First-principles data

Formula	Space group	Method	Remark	Result
Mg2Ag2Al	C2/c	r²SCAN	-	volume of the conventional unit cell (Z = 4) 359.4 Å³
InSbO3	Pna21	GGA-PBEsol	-	unit cell volume (20 atoms) 361.2 Å³
Ni2CuSb	Fm-3m	GGA-PBE	-	unit cell volume (Z = 4) 215.7 Å³; volume per atom 13.48 Å³
ZnAlAsS	R3m	PET-OMat-S (machine-learned potential)	-	cell volume V (hexagonal axes) 263.4 Å³; number of atoms in the cell 12
simple cubic bismuth	-	GGA-PBE	-	unit cell volume 35.18 Å³; number of atoms in the cell 1
SiGe2P4	P21/m	PET-OMAD-S (machine-learned potential)	-	cell volume V 310.4 Å³; number of atoms in the cell 14
Eu(OH)2Cl	P21/m	r²SCAN+rVV10	-	unit cell volume 143.2 Å³; number of formula units Z 2
calcium molybdate (CaMoO4)	Cmcm	r²SCAN	-	cell volume 351.8 Å³; number of atoms in the cell 24; volume per atom 14.66 Å³
Hf5ZrC	Cm	PET-MAD-S 1.6 (machine-learned potential)	-	unit cell volume 285.5 Å³; number of atoms in the cell 14
Mn3H13P7O17	P1	r²SCAN+U+rVV10	-	volume of the conventional unit cell 1044 Å³; number of formula units Z 2
anatase-type zirconia	-	SCAN	-	conventional cell volume 171.7 Å³; number of formula units Z 4; volume per atom 14.31 Å³
rock-salt SrTe	Fm-3m	GGA-PBEsol	-	unit cell volume 289.5 Å³; number of atoms in the cell 8
NbW4PtAl2	Pm	r²SCAN	-	cell volume V (Z = 1) 125.3 Å³
CrNbN2	Cm	GGA-PBEsol	-	unit cell volume (Z = 2) 76.52 Å³
Ga5PAs3Sb	Imm2	r²SCAN	-	conventional cell volume 467.2 Å³; number of atoms in the cell 20
TlLaSe2	R-3m	r²SCAN+rVV10	-	unit cell volume (hexagonal axes) 380.3 Å³; number of atoms in the cell 12
LuGeNO2	Imma	BEEF-vdW	-	volume of the unit cell 220.3 Å³; number of atoms in the cell 20
C14H24Ge2	C2/m	PET-OMAD-S+D3(BJ) (machine-learned potential)	-	cell volume (Z = 2) 745.8 Å³; volume per atom 9.323 Å³
Ni2Zn	C2/m	r²SCAN	-	volume of the conventional unit cell (Z = 4) 134.3 Å³
layered hexagonal MgMoN2	-	r²SCAN	-	unit cell volume 77.04 Å³; number of formula units Z 2
BaIn2	P6/mmm	HSE	-	cell volume 109.3 Å³; number of atoms in the cell 3
magnesium gallate (MgGa2O4)	R3m	GGA-PBE	-	conventional cell volume (hexagonal axes, 42 atoms) 455.7 Å³
Hf4TiMo	Amm2	r²SCAN	-	cell volume V 243.7 Å³; number of formula units Z 2
Cs3Fe2F9	P63/mmc	r²SCAN+U	-	cell volume (Z = 2) 513.8 Å³
BaCu3Ga5	I4mm	r²SCAN	-	unit cell volume 316.4 Å³; number of formula units Z 2
NbWMo	I4mm	GGA-PBEsol	-	cell volume V (6 atoms) 96.57 Å³
cobalt monoboride (CoB)	Pm-3m	RPBE	-	unit cell volume (Z = 1) 15.50 Å³; volume per atom 7.752 Å³
Co2Ti3Ge4	C2/m	PET-OMat-S (machine-learned potential)	-	conventional cell volume (18 atoms) 267.6 Å³
CoFeAs	F-43m	WC	-	unit cell volume (12 atoms) 155.5 Å³
ThAsTe	P4/nmm	r²SCAN	-	unit cell volume 166.2 Å³; number of formula units Z 2
potassium aluminate (KAlO2)	I-42d	r²SCAN+rVV10	-	unit cell volume 226.7 Å³; number of formula units Z 4
tetragonal PbTiO3	P4mm	SCAN	doubtful: it relaxed to a cell whose proportions differ from the given one's by over 8%	volume of the unit cell (5 atoms) 63.71 Å³